DFT results

crystal; space group; system; functional; remark; result
Cu2HfTe3; C2/m, no. 12; -; r2SCAN meta-GGA; -; bulk modulus K 46 GPa
olivine-type Mg2GeS4; -; S self-interstitial (S_i); r²SCAN with HSE06 band edges; -; "ZPL of the conduction-band-to-defect transition (initial charge state +1) 2.70 eV; relaxation energy for electron capture in charge state +1 0.59 eV; average phonon energy for electron capture in charge state +1 33 meV; S (Huang–Rhys, lower bound) for e⁻ capture at q = +1 17.8; classical barrier height E_b for radiationless electron capture at defect charge +1 1.87 eV; peak photon energy emitted if electron capture by the +1 charge state is radiative 2.10 eV"
VMo2CrO6; R3, no. 146; neutral vanadium monovacancy (v_V), simulation box of 40 atoms; HSE06 hybrid DFT; doubtful; "calculated maximum gap around the Fermi energy 0.447 eV; calculated E_gap (HOMO-LUMO) 0.447 eV; total magnetic moment per cell 3 μB; maximum local spin moment 2.721 μB"
WPd2Pt; I4/mmm, no. 139; -; MACE-MPA-0 (machine-learned potential); -; E_f -0.11 eV per atom
CdAlAsSe; R3m, no. 160; substitutional Fe impurity at the Al site (Fe_Al), optimal growth conditions for forming the defect; r²SCAN+rVV10 with HSE06 band edges; -; "charge-state +2 formation energy (E_F at the VB maximum) 1.75 eV; charge-state +1 formation energy (E_F at the VB maximum) 1.25 eV; charge-state 0 formation energy (E_F at the VB maximum) 1.16 eV; charge-state -1 formation energy (E_F at the VB maximum) 2.45 eV; charge-state -2 formation energy (E_F at the VB maximum) 4.99 eV"
HgMoO4; C2/c, no. 15; for T = 300 K; r2SCAN meta-GGA; -; "median phonon mean free path for heat conduction 19 nm; thermal-conductivity-weighted median phonon group velocity 2.0 km/s; median phonon lifetime (heat-carrying modes) 11 ps"
Cu2RuO3; C2/m, no. 12; -; r2SCAN meta-GGA; -; "maximum local magnetic moment 0.91 μB; net magnetization 0.34 T; modulus of the electron spin polarization P(E_F) 100 %; energy by which FM order is favored over the best competing order 7 meV per magnetic atom"
Sr2YIn3; Cmmm, no. 65; -; r2SCAN meta-GGA; -; calculated density 5.46 g cm⁻³